- Ca$_2$WMoO$_8$ (I-4, #82): DFT-PBE volume of the conventional unit cell (24 atoms) 323.0 Å³
- YZnIn2 (P4/nmm): PET-OMAD-S (machine-learned potential) conventional cell volume 179.1 Å³, number of atoms in the cell 8
- Ba$_2$AgCuS$_4$ (P4/mmm, #123): PET-OMAD-S (machine-learned potential) cell volume V (Z = 1) 193.9 Å³
- Cd4Ag4Bi3Sb (I4mm): DFT (r2SCAN) unit cell volume 578.6 Å³, number of atoms in the cell 24
- Fe$_{14}$CoGaGe$_4$ (I-4, #82): DFT (r2SCAN) cell volume V 482.4 Å³, number of atoms in the cell 40
- In$_2$PAs (P1, #1): DFT (r2SCAN) unit cell volume 216.6 Å³, number of atoms in the cell 8
- epsilon-Cu3Sb (Pmmn): DFT (r2SCAN) unit cell volume 116.9 Å³, number of atoms in the cell 8
- Ge5SSeTe3 (Cm, #8): DFT (r2SCAN) volume of the unit cell 518.9 Å³, number of formula units Z 2
- Ba$_2$SiSe$_4$ (Pnma, #62): HSEsol unit-cell volume 814.8 Å³, number of atoms in the cell 28
- Li$_8$TeS$_3$ (Pm-3m, #221): PET-OMAD-S (machine-learned potential) unit cell volume 201.1 Å³, number of formula units Z 1
- Cs$_2$TeSe$_4$ (C2/m, #12): r2SCAN+rVV10 unit cell volume (Z = 2) 491.7 Å³
- TiFe$_2$Pd (P4mm, #99): DFT-PBE cell volume V 54.74 Å³, number of formula units Z 1
- Tl$_2$MnSnCl$_6$ (R-3, #148): r2SCAN+U+rVV10 cell volume V (hexagonal axes) 836.7 Å³, number of atoms in the cell 30
- Ac$_4$FeAl$_3$O$_{12}$ (R-3m, #166): r2SCAN+U cell volume V (hexagonal axes, 120 atoms) 1415 Å³
- In$_2$AlSb$_3$ (Cm, #8): SevenNet-0 (machine-learned potential) unit cell volume (Z = 4) 825.4 Å³
- monoclinic Y2O3 (C2/m): hybrid DFT (HSE06) volume of the unit cell 410.0 Å³, number of formula units Z 6
- VAsTe (Immm, #71): DFT (r2SCAN) cell volume (Z = 4) 239.1 Å³
- Al$_4$CN$_2$O (I-42m, #121): MS2 unit cell volume 173.6 Å³, number of formula units Z 2
- ZrBrCl (P2$_1$/m, #11): r2SCAN+D3(BJ) cell volume V 143.5 Å³, number of atoms in the cell 6, volume per atom 23.92 Å³
- CaSn(CO$_3$)$_2$ (P2$_1$, #4): DFT (r2SCAN) volume of the unit cell 256.8 Å³, number of atoms in the cell 20
- InSnSiN$_3$ (Pmn2$_1$, #31): r2SCAN+rVV10 volume of the conventional unit cell 171.1 Å³, number of atoms in the cell 12
- SnTaS$_2$ (P6$_3$/mmc, #194): DFT (r2SCAN) volume of the conventional unit cell 168.2 Å³, number of formula units Z 2, volume per atom 21.02 Å³
- Sr$_3$Al$_3$Ge$_2$TaO$_{14}$ (P321, #150): DFT (r2SCAN) volume of the unit cell (23 atoms) 302.6 Å³
- LaPtAuSi$_2$ (I4mm, #107): DFT (r2SCAN) unit-cell volume (Z = 2) 193.5 Å³
- Ca3Mn2Si3O12 (I41/a): r2SCAN+U cell volume 1758 Å³, number of formula units Z 8, volume per atom 10.99 Å³
- Ru$_3$Co$_3$Ni$_2$ (Pmm2, #25): PET-OMat-S (machine-learned potential) unit cell volume 96.05 Å³, number of formula units Z 1
- In$_3$Al$_2$NSb$_4$ (Imm2, #44): DFT-PBEsol cell volume V 543.7 Å³, number of formula units Z 2, volume per atom 27.18 Å³
- Sc$_3$AsS$_2$Se$_4$ (Cm, #8): DFT (LDA) volume of the unit cell 425.7 Å³, number of formula units Z 2, volume per atom 21.28 Å³
- GeSiO4 (P63): DFT-PBE unit cell volume 204.1 Å³, number of formula units Z 2
- HgCdZn$_2$Se$_4$ (Pmm2, #25): DFT (LDA) unit cell volume 197.4 Å³, number of atoms in the cell 8, volume per atom 24.68 Å³
- Ba2NiF6 (I4/mmm): r2SCAN+U+rVV10 unit cell volume (Z = 2) 262.8 Å³
- hexagonal CdTe: DFT (r2SCAN) cell volume (4 atoms) 141.1 Å³